Li<sub>2</sub>CaSiO<sub>4</sub> (space group I-42m) / r2SCAN+rVV10 / volume of the unit cell: 161.8 Å³ / number of formula units Z: 2 / volume per atom: 10.11 Å³
SrPtAl<sub>3</sub> (space group I4mm) / BLYP / conventional cell volume: 223.0 Å³ / number of formula units Z: 2
NiPtCu<sub>6</sub> (space group P4/nmm) / SG4 / volume of the conventional unit cell (Z = 2): 187.6 Å³ / volume per atom: 11.73 Å³
VFe (space group P4/nmm) / r2SCAN (remark: doubtful) / unit-cell volume: 49.54 Å³ / number of atoms in the cell: 4 / volume per atom: 12.39 Å³
CrPd<sub>6</sub>Pt<sub>2</sub> (space group P-1) / r2SCAN / cell volume V (9 atoms): 133.7 Å³
ZrPtNiZn (space group I-4m2) / r2SCAN / cell volume V: 122.6 Å³ / number of formula units Z: 2 / volume per atom: 15.33 Å³
ScRh<sub>2</sub>Si<sub>2</sub> (space group I4/mmm) / PBEsol / unit cell volume (Z = 2): 152.8 Å³ / volume per atom: 15.28 Å³
Mg<sub>2</sub>Sn<sub>2</sub>AsP<sub>3</sub> (space group C2) / r2SCAN+rVV10 / unit cell volume (16 atoms): 406.4 Å³ / volume per atom: 25.40 Å³
Sc2PdAl6 (space group P-3m1) / PBEsol / volume of the unit cell (9 atoms): 156.5 Å³
CoSbO4 (space group Cmm2) / r2SCAN+U / volume of the unit cell: 389.9 Å³ / number of formula units Z: 6 / volume per atom: 10.83 Å³
PtPdF<sub>8</sub> (space group C2) / PBE / conventional cell volume (20 atoms): 273.0 Å³ / volume per atom: 13.65 Å³
CuAl (space group Pmma) / PET-OMAD-S (machine-learned potential) / unit cell volume: 51.81 Å³ / number of formula units Z: 2
Cs<sub>3</sub>NiO<sub>2</sub>(O<sub>2</sub>) (space group P2<sub>1</sub>/m) / r2SCAN+U / unit cell volume: 388.3 Å³ / number of atoms in the cell: 16 / volume per atom: 24.27 Å³
ZrTiAg<sub>2</sub>Cu<sub>2</sub>In<sub>2</sub> (space group P-4m2) / HSE06 / unit-cell volume: 138.6 Å³ / number of atoms in the cell: 8
La<sub>2</sub>Ir<sub>3</sub>CuGa<sub>4</sub> (space group P-4m2) / HSE06 / cell volume V (10 atoms): 188.8 Å³ / volume per atom: 18.88 Å³
Ti<sub>2</sub>N<sub>2</sub>O (space group I4/mmm) / HSE06 / unit cell volume (Z = 2): 139.2 Å³